DFT results

Q: What does r2SCAN+rVV10 give for Hg2Ge2O7 [Fd-3m]?
A: The volumetric mass density is 8.91 g/cm^3, the energy relative to the most stable decomposition products is 173 meV/atom, the cohesive energy Ec is 3.69 eV/atom and the DOS at EF is 0.50 per eV per atom.

Task: estimate the DFT (r2SCAN) result for CaAu2F8 [I422] (remark: signs depend on the cell's orientation).
Answer: e14 -0.01 C/m2

Task: estimate the DFT (r2SCAN) result for Sr2CaMg3Sn4 [P-4m2].
Answer: mean atomic volume 29.6 Å³ per atom

Q: What does r2SCAN+rVV10 give for MoSn2S2Se4 [P3m1]?
A: The mean atomic volume is 23.3 Å³ per atom.

Task: estimate the r2SCAN+U result for FeScW2O8 [P-1].
Answer: mean atomic volume 11.4 Å³ per atom

Task: estimate the DFT (r2SCAN) result for LaMg6Cu2 [P4/mmm].
Answer: L* value 91, CIELAB a* -1, colour coordinate b* 1 and CIELAB chroma C* 2

Task: estimate the DFT (r2SCAN) result for Nb6PtGa [Pm-3].
Answer: net spin magnetic moment including spin–orbit interaction 0.44 μB per formula unit

Q: What does hybrid DFT (HSE06) give for MgZn3Hg2S5Se [Cm] (remark: doubtful: it includes the strain energy of another functional's geometry)?
A: The energy of mixing ΔE_mix (reference states: MgZn5S5Se and MgHg5S5Se, both in space group Cm) is 12.89 meV/atom.

Q: What does DFT (r2SCAN) give for Ca3Mn2Cu2Sb4 [P-3m1]?
A: The abs(m_spin) on Mn (SOC) is 4.21 μB.

Task: estimate the DFT (r2SCAN) result for AgGaSi2As4 [I-4].
Answer: mean atomic volume 22.3 Å³ per atom

Q: What does r2SCAN+rVV10 give for HfS2Br2 [P-1]?
A: The avg. Bader vol. (Hf) is 12.2 Å3, the avg. Bader vol. (S) is 25.5 Å3 and the avg. Bader vol. (Br) is 32.7 Å3.

Task: estimate the DFT (r2SCAN) result for BaMgAg2 [Pmmn].
Answer: shear modulus 13.1 GPa, Young's modulus 34.7 GPa, Poisson coefficient 0.32, volumetric mass density 5.44 g/cm^3, B 32.1 GPa and universal anisotropy index (5G_V/GR + KV/KR − 6) 0.29

Q: What does DFT (r2SCAN) give for LaCoS [F-43m]?
A: The net spin moment is 0.00 μB per atom.

Q: What does r2SCAN with spin–orbit coupling give for cubic sodium tetraselenophosphate [I-43m]?
A: The number density of carriers of each sign without doping at 900 K is 9.5e+15 cm⁻³.

Q: What does DFT (r2SCAN) give for Ba3Zn2Al4 [P-6m2]?
A: The avg. Bader vol. (Ba) is 31.1 Å3, the avg. Bader vol. (Zn) is 30.1 Å3 and the avg. Bader vol. (Al) is 30.5 Å3.

Task: estimate the r2SCAN with spin–orbit coupling result for free carriers (electrons) in GaAl2(PO4)3 [C2].
Answer: S (600 K, doping 1e+18 cm⁻³) -518 μV K⁻¹, S (600 K, doping 1e+19 cm⁻³) -322 μV K⁻¹ and S (600 K, doping 1e+20 cm⁻³) -142 μV K⁻¹